When Al2PAs [R3m] is calculated with PBE+D4, the conventional cell volume (hexagonal axes) is 258.0 Å³, the number of formula units Z is 3 and the volume per atom is 21.50 Å³.
We ran r2SCAN+D3(BJ) on C18H12N2S2 [P-1] and found that its conventional cell volume (Z = 1) is 353.1 Å³.